NaAlO(CO3) (P-6) by HSE => unit cell volume (Z = 1) 72.59 Å³
CsScSe2 (R-3m) by GGA-PBE => unit cell volume (hexagonal axes) 356.2 Å³, number of formula units Z 3
Ru3ThB2 (P6/mmm, hexagonal) by GGA-PBEsol => cell volume (6 atoms) 79.45 Å³, volume per atom 13.24 Å³
RhAu3Hf2 (P4mm, tetragonal) by r2SCAN+D3(BJ) => unit cell volume (6 atoms) 105.1 Å³
fct PtFe by r²SCAN => conventional cell volume 27.80 Å³, number of atoms in the cell 2
Al4Au2Sr (Pnma, orthorhombic) by r²SCAN => volume of the conventional unit cell 559.2 Å³, number of formula units Z 4
rock-salt LaN (Fm-3m) by r²SCAN => volume of the conventional unit cell (8 atoms) 149.4 Å³
Ni8Hf (I4/mmm, tetragonal) by r²SCAN => unit-cell volume (18 atoms) 206.4 Å³, volume per atom 11.47 Å³
Sr2GeO4 (P21/c, monoclinic) by rigid-ion Morse (force field) => volume of the unit cell (Z = 4) 435.2 Å³, volume per atom 15.54 Å³
Cu3IBr2 (P-3m1, trigonal) by GGA-PBE => volume of the unit cell (Z = 1) 126.5 Å³
C2H4N4 (Cc, monoclinic) by rVV10 => cell volume (40 atoms) 384.4 Å³, volume per atom 9.609 Å³
Nb2Sr3CS4 (P63/mmc, hexagonal) by r²SCAN => unit cell volume 411.8 Å³, number of formula units Z 2
TiMgGeO5 (Amm2, orthorhombic) by rigid-ion Morse (force field) => cell volume 358.2 Å³, number of atoms in the cell 32, volume per atom 11.19 Å³
Xe (Pm-3n, cubic) by HSE06+D3 => conventional cell volume (8 atoms) 602.8 Å³
HfRb2Br6 (Fm-3m, cubic) by r²SCAN => conventional cell volume 1237 Å³, number of formula units Z 4
PtRbCsI6 (F-43m, cubic) by GGA-PBE => volume of the unit cell (36 atoms) 1587 Å³, volume per atom 44.09 Å³
InCu7 (Fm-3m, cubic) by DFT-LDA => volume of the conventional unit cell 387.8 Å³, number of formula units Z 4
Cs2AmTe3O12 (R-3m) by r²SCAN => conventional cell volume (hexagonal axes) 879.1 Å³, number of atoms in the cell 54
SmPS4 (I41/acd, tetragonal) by r²SCAN => volume of the unit cell 2275 Å³, number of atoms in the cell 96
Al3Ga2 (R-3m, rhombohedral) by revTPSS => unit cell volume (hexagonal axes) 246.6 Å³, number of formula units Z 3
NbTa2 (I4/mmm, tetragonal) by BEEF-vdW => conventional cell volume 109.7 Å³, number of atoms in the cell 6
SnS (I41md, tetragonal) by CHGNet 0.3.0 (machine-learned potential) => unit cell volume (Z = 4) 198.7 Å³, volume per atom 24.84 Å³
CuTmO3 (Pnma, orthorhombic) by r2SCAN+U+rVV10 => conventional cell volume (20 atoms) 207.0 Å³
GeSb2S4 (I-4m2, tetragonal) by RPBE => cell volume V (14 atoms) 347.8 Å³
Ti2CN (R-3m, rhombohedral) by GGA-PBEsol => conventional cell volume (hexagonal axes) 115.0 Å³, number of formula units Z 3
WTaKO6 (Ima2, orthorhombic) by r²SCAN => volume of the conventional unit cell 565.2 Å³, number of atoms in the cell 36
SnGeTe3 (P21/c) by rVV10 => cell volume V (Z = 4) 693.2 Å³, volume per atom 34.66 Å³
Tl2MgFeF6 (Immm) by r2SCAN+U => unit cell volume 281.6 Å³, number of formula units Z 2
B2AsP (P-4m2, tetragonal) by r²SCAN => cell volume V 50.53 Å³, number of atoms in the cell 4
ThLa2Te3 (I4/mmm, tetragonal) by r2SCAN+rVV10 => conventional cell volume (12 atoms) 393.1 Å³
LiLuO2 (I41/amd) by r²SCAN => volume of the conventional unit cell 380.8 Å³, number of formula units Z 8
PuRbTeCl2 (Cmcm, orthorhombic) by r2SCAN+rVV10 => unit-cell volume 686.0 Å³, number of atoms in the cell 20